Simulation summary

| formula | space group | theory | cell volume V [Å³] | number of formula units Z |
|---|---|---|---|---|
| triclinic MgLiCuSiSTe3 | P1, No. 1 | GGA-PBEsol | 205.3 | 1 |